Calculated properties

Within DFT-r2SCAN, Ba2In5Ge3 (P-4m2) is found to have an interband ε2 (3 eV) of 15 and an interband ε2 (5 eV) of 4.9. Within DFT-r2SCAN, Rb4PdO4 (#12) is found to have a spin polarisation of current of -100 %. Within r2SCAN+U, FeAl2TeO8 (Cmmm) is found to have a sizes of spin moments (with spin-orbit coupling, Fe) of 1.76 μB. Cr2Mn3Ga (P4/mmm) was studied in DFT-r2SCAN (remark: elastically unstable), where its density equals 6.52 g/cm³. Within DFT-r2SCAN, the (10-11) surface of NiAs-type TiSe (P63/mmc) (ending in half a plane of Ti over Se) is found to have a moment within spheres of topmost atoms (Ti) of 0.81 μB. A niobium atom occupying an aluminum site (NbAl) in a-O0.6364Zr0.1818Al0.1818 (mean of the individual site values) was studied in DFT-HSE06 (remark: this method failed its lab check; a learned potential made the glass), where its effective correlation energy U (charge +1) equals 0.77 eV and its effective correlation energy U (charge 0) equals 0.57 eV. Cs2RbK6P3(10-13) (#164) was studied in DFT-r2SCAN, where its surface energy equals 0.3 J/m2. Within DFT-r2SCAN, Sr2RhPdAl4 (#38) (remark: metallic, and in good metals electrons carry most of the heat) is found to have a bulk over shear modulus of 1.61, a longitudinal sound speed of 4.81 km/s, a transverse sound speed of 2.81 km/s, a mean sound speed of 3.11 km/s, a Debye temperature of 329 K and a minimum lattice thermal conductivity of 0.73 W/(m K). Ba3TeSe2 (#164) (at a temperature of 300 K) was studied in r2SCAN+rVV10, where its frequency below which heat is carried in 100 nm grains (50%) equals 59 cm-1 and its frequency below which heat is carried in 100 nm grains (90%) equals 93 cm-1. The (10-14) surface of ScTiN2 (R-3m) was studied in DFT-PBEsol, where its work function equals 2.7 eV. Within GW (G₀W₀@r2SCAN), ordered Cs0.25K0.25Rb0.5MgP (#107) (+1% equibiaxial strain in (100)) is found to have a calculated band gap of 2.6 eV. RuV2O7 (#63) was studied in r2SCAN+rVV10, where its energy of formation equals -2.1 eV/atom. Within DFT-r2SCAN, a chemically disordered alloy of MgxCr1−xS (x = 0.938) (#225) is found to have a mean sizes of spin moments in atomic spheres (Cr) of 3.46 μB. Within r2SCAN+rVV10, RbNaHfBr6 (P-31c) is found to have an electron mass (in the ab plane) of 7.3 m_e and an electron mass (along c) of 9.1 m_e. Within r2SCAN+rVV10, Ba5SrTe6 (#12) (at a temperature of 300 K) is found to have a cubic forces at classical thermal displacements percent of harmonic of 21 and a four phonon percent of heat carrying phonons scattering of 15. Within DFT-r2SCAN, delafossite AgInO2 (R-3m) (-0.8% biaxial strain in the (11-20) plane) is found to have an energy relative to the unstrained cell of 1.732 meV/atom and a mean in-plane stress, positive in tension of -2.148 GPa. CoPt14Zn (#38) was studied in DFT-r2SCAN, where its largest spin moment within a sphere equals 2.32 μB. Ba6Mg7H26 (Immm) was studied in DFT-r2SCAN, where its elastic constant (C44) equals 26.9 GPa, its elastic constant (C55) equals 39.6 GPa and its elastic constant (C66) equals 32.5 GPa. Within r2SCAN+U, Ca2BiCrO6 (#11) (at a temperature of 600 K) is found to have a lattice thermal conductivity of 2.1 W/(m K), an isotopically pure lattice thermal conductivity of 2.1 W/(m K), a lattice thermal conductivity in 100 nm grains of 1.8 W/(m K), a lattice thermal diffusivity of 0.64 mm²/s, an isochoric heat capacity of 3.19 MJ/(m³ K) and a heat capacity weighted anharmonic linewidth percent of frequency of 7.9. The carbon–chlorine complex (CAl–ClO) in alpha-Al2O3 (#167) was studied in DFT-HSE06 (remark: C_Al–Cl_O(-4) can rearrange into a lower defect; C_Al–Cl_O(-4) has rearranged away from the named sites; C_Al–Cl_O(-4) may not be converged; C_Al–Cl_O can rearrange into a lower defect), where its net spin moment (charge -4) equals 0 μB. Within DFT-PBEsol, YAuInAl4 (#123) (fixed YRhInAl4 cell) is found to have a density of states within about 0.2 eV of the Fermi level of 0.302 states/eV per atom. Within DFT-r2SCAN, AcAl2 (#191) is found to have a colour CIELAB (L*) of 76, a colour CIELAB (a*) of -6, a colour CIELAB (b*) of -1 and a colour CIELAB (C*) of 6. Mn5Rh6As (#71) was studied in DFT-r2SCAN, where its mean Bader charge (Mn) equals 0.83 e, its mean Bader charge (Rh) equals -0.70 e and its mean Bader charge (As) equals 0.03 e. C17H38N4O3 (P1) was studied in r2SCAN+rVV10, where its mean Bader charge (C) equals 0.32 e, its mean Bader charge (H) equals 0.07 e, its mean Bader charge (O) equals -1.20 e and its mean Bader charge (N) equals -1.11 e. Within DFT-r2SCAN, Li5Ca9(BO3)7F2 (#1) is found to have an energy above hull of 5 meV/atom, a cohesive energy of 6.02 eV/atom and a density of 2.76 g/cm³. Within r2SCAN+U, RbFe3P3O8F6 (C2/c) is found to have a nearest neighbours (P–O) of 1.48 Å, a nearest neighbours (P–F) of 1.56 Å, a nearest neighbours (Fe–O) of 2.00 Å, a nearest neighbours (Fe–F) of 2.02 Å and a nearest neighbours (Rb–O) of 2.94 Å. Within DFT-r2SCAN, DyCuOSe (#129) is found to have a bulk modulus of 94 GPa. Within HSE06 with spin–orbit coupling, free carriers (electrons) in Na2MgGeO4 (#7) is found to have a Seebeck coefficient at 600 K (doping 1e+18 per cm³) of -470 μV/K, a Seebeck coefficient at 600 K (doping 1e+19 per cm³) of -276 μV/K and a Seebeck coefficient at 600 K (doping 1e+20 per cm³) of -108 μV/K. ordered Cs0.5Na0.5CdSb (#164) was studied in DFT-HSE06, where its lowest optical phonon at the zone centre (negative if imaginary) equals 43.39 cm⁻¹. Within DFT-r2SCAN, LaY2Pd2Al7 (#166) is found to have an absorption of a small sphere in water (400 to 700 nm) of 14 μm²/μm³ and an absorption of a small sphere in water (700 to 1350 nm) of 6.9 μm²/μm³. The Mössbauer hyperfine parameters of 119Sn in Ba6Sn2NS (#225) was studied in r2SCAN+rVV10, where its isomer shift against CaSnO3 or SnO2 (Sn) equals 2.00 mm/s and its quadrupole splitting (Sn) equals 0.00 mm/s. ordered In0.8Ga0.2P0.2As0.8 (#160) was studied in PET-MAD-S 1.6 (machine-learned potential), where its lowest optical phonon at the zone centre (negative if imaginary) equals 33.38 cm⁻¹.